First-principles data

Compound; Space group; Case; Method; Remark; Result
ZnNa₂Ge; Cmcm, no. 63; hole-type charge carriers; r2SCAN with spin–orbit coupling; The undoped crystal's own electrons and holes change the coefficient by 10 μV/K or more up to 10²⁰ per cm³ at 300 K, up to 10²⁰ at 600 K and up to 10²⁰ at 900 K, and the second set's often at heavier doping and lower temperature too. Those values, of which some even have their sign reversed, hang on the overlap, and on giving electrons and holes the same relaxation time. r2SCAN can close a real gap. HSE06 gives these bands no gap; "peak relaxation-time-normalized power factor at room temperature 2.2 ×10¹⁰ W/(m K² s); peak relaxation-time-normalized power factor at 600 K 11 ×10¹⁰ W/(m K² s); peak relaxation-time-normalized power factor at 900 K 25 ×10¹⁰ W/(m K² s)"
C6H6S6; P21/c; +2.4% uniaxial strain along [010], other dimensions held; r2SCAN+D4; -; average electron effective mass 1.64 m0